First-principles data

According to r2SCAN+rVV10, ordered Mg₀.₂₅Hg₀.₇₅Te [I4̄2m] has a first-neighbor distance r(Mg–Te) of 2.78 Å and a first-neighbor distance r(Hg–Te) of 2.83 Å.
At the r2SCAN+rVV10 level, Ac₂CdCl₈ [C2/m] shows a first-neighbor distance r(Cd–Cl) of 2.62 Å and a first-neighbor distance r(Ac–Cl) of 2.86 Å.